First-principles data

r2SCAN+SOC run on C4H10CuIN2 (C2/m), holes finished: peak τ-scaled power factor σS²/τ at 300 K = 9.0 ×10¹⁰ W/(m K² s), peak τ-scaled power factor σS²/τ at 600 K = 9.4 ×10¹⁰ W/(m K² s), peak τ-scaled power factor σS²/τ at 900 K = 7.9 ×10¹⁰ W/(m K² s)
HSE06+D3(BJ) run on orthorhombic TaWV2S8 (Pmm2, No. 25) finished: density of states N(E) averaged over approximately EF ± 0.4 eV = 0.102 states/eV per atom, spin polarisation of the electronic states near the Fermi level = -6.96 %, largest local magnetic moment (spin contribution) = 1.364 Bohr magnetons
DFT (PBEsol) run on tetragonal PdNiSi (P4/nmm, No. 129) finished: stiffness matrix element C33 = 367.6 GPa, stiffness matrix element C44 = 84.09 GPa, νH = 0.335, vL (polycrystal) = 6.016 km/s, polycrystalline transverse sound velocity = 3.000 km/s, Debye temperature from elastic constants = 432.8 K
DFT (r2SCAN) run on orthorhombic Hf3ZnO (Cmcm, No. 63) finished: shortest Hf–O bond length = 2.25 Å, shortest Hf–Zn bond length = 2.75 Å
DFT (r2SCAN) run on Mg2Pd3Pt3 (Pmmm) finished: unscreened free-electron (Drude) plasma energy = 5.93 eV, minimum unscreened plasma energy over polarizations = 5.56 eV, first (lowest) plasmon energy = 23.47 eV, localised surface plasmon Q factor (−ε1/ε2) for 633 nm light = 0.46, solar absorptance of an opaque sample = 30 %, fraction of daylight transmitted by a 10-nm-thick film = 23 %
DFT (r2SCAN) run on tetragonal ZrV2Ga2 (I4/mmm, No. 139) finished: net magnetic moment μ = 0.0 μ_B/atom
DFT (r2SCAN) run on monoclinic ZnMo2O7 (P21, No. 4) finished: elastic stiffness C44 = 5.7 GPa, elastic stiffness C55 = 12.9 GPa, elastic stiffness C66 = 7.4 GPa, elastic stiffness C15 = -3.1 GPa, elastic stiffness C25 = 1.5 GPa, elastic stiffness C35 = -5.7 GPa
r2SCAN+rVV10 run on monoclinic C15H13FN2O (C2, No. 5) finished: electron DOS mass mde = 3.1 m_0, 300 K effective density of conduction-band states NC = 1.4e+20 per cm³, energy difference between the first and second conduction bands = 0.04 eV, effective hole mass = 4.0 m_0, mh* (DOS) = 9.4 m_0, effective density of states for holes at T = 300 K = 7.3e+20 per cm³